Computed values

compound  symmetry  case  method  E_PBE − E_PBE(lower structure in the trial's report) [meV/atom]
GdO3H3  P21, monoclinic  compare: structure  PBE against the same structure  24